{"compound": "Th2ReOs3", "space_group": "Amm2", "method": "DFT (r2SCAN)", "unit cell volume [Å³]": 461.5, "number of formula units Z": 4, "volume per atom [Å³]": 19.23}
{"compound": "AlGaSiZr", "space_group": "I-4m2, No. 119", "method": "DFT (r2SCAN)", "unit cell volume [Å³]": 132.6, "number of formula units Z": 2}
{"compound": "ZrGaAl2", "space_group": "I4/mmm", "method": "DFT (r2SCAN)", "unit cell volume (Z = 2) [Å³]": 139.4, "volume per atom [Å³]": 17.43}
{"compound": "Al₂GaInN₄", "space_group": "I-4, No. 82", "method": "PET-OMat-S (machine-learned potential)", "unit cell volume [Å³]": 193.7, "number of formula units Z": 2}
{"compound": "PbSeSn₄Te₄", "space_group": "I4/mmm, No. 139", "method": "DFT (r2SCAN)", "unit cell volume [Å³]": 636.7, "number of formula units Z": 2, "volume per atom [Å³]": 31.83}
{"compound": "YCu2", "space_group": "Imma", "method": "DFT-PBE", "unit cell volume [Å³]": 216.7, "number of formula units Z": 4}
{"compound": "GeTe₂", "space_group": "P-3m1, No. 164", "method": "r²SCAN+D4", "unit cell volume [Å³]": 81.57, "number of formula units Z": 1}
{"compound": "Mg3Ga12As14", "space_group": "P3m1", "method": "DFT (r2SCAN)", "unit cell volume (Z = 1) [Å³]": 656.3, "volume per atom [Å³]": 22.63}